Simulation summary

BaInGeH [P3m1, no. 156] (lattice parameters set to SrInGeH values) was studied in HSE06 hybrid DFT, where its theoretical smallest direct gap equals 1.227 eV.